At the DFT (r2SCAN) level, tetragonal Ti2Ge (P4/nmm, #129) shows a unit-cell volume of 97.45 Å³ and a number of formula units Z of 2.
At the PET-OMAD-S (machine-learned potential) level, hexagonal YAlO3 (P6_3/mmc, #194) shows a unit-cell volume (10 atoms) of 116.7 Å³.